Calculated properties

Calculations on monoclinic HfGeSi2O8 (#12) with SevenNet-0 (machine-learned potential) yield a cell volume V (Z = 2) of 229.1 Å³.

With PET-OMat-S (machine-learned potential), we obtain for monoclinic Ta3NbPt (#8) a conventional cell volume of 175.8 Å³ and a number of atoms in the cell of 10.